Computed values

TiTeSe (space group No. 10) by r2SCAN+rVV10 (remark: metallic, and in good metals electrons carry most of the heat) -> K/μ 1.54, longitudinal acoustic velocity 3.23 km s⁻¹, transverse acoustic velocity 1.91 km s⁻¹, Debye-averaged speed of sound 2.11 km s⁻¹, characteristic Debye temperature Θ 215 K, κ_ph,min 0.46 W/(m·K)